Calculated properties

Q: What does DFT-PBEsol give for GaPO4 [I-4, no. 82]?
A: The bulk elastic modulus is 25 GPa.

Q: What does DFT-r2SCAN give for the yttrium palladium germanide YPd4Ge [Pmma, no. 51]?
A: The D(E_F) is 0.29 per eV per atom.

Task: estimate the DFT-r2SCAN result for stannite Cu2CdSnS4 [I-42m].
Answer: lattice parameter a 5.585 angstrom, c lattice constant 10.88 angstrom, theoretical density 4.760 g/cm³ and mean nearest-neighbour distance 2.357 angstrom
Experiment gives it a = 5.586, c = 10.83 Å (298 K) and a density of 4.75 g/cm³ (tetragonal).

Q: What does AM05 give for the yttrium platinum oxide Y2PtO2 [I4/mmm, no. 139]?
A: The formation energy from the elements is -2.51 eV per atom.